Computed values

Crystal  Symmetry  Method  Result
Ta2AsTe  P-6m2  r2SCAN meta-GGA  conventional cell volume 77.28 Å³; number of formula units Z 1
Na2AcBiO4  #5  r2SCAN meta-GGA  conventional cell volume (Z = 2) 259.8 Å³
Mg3V2O8  R-3m  HSE06 hybrid DFT  conventional cell volume (hexagonal axes) 427.0 Å³; number of atoms in the cell 39
MnAgZnIn  P4mm  HISS  conventional cell volume (4 atoms) 72.12 Å³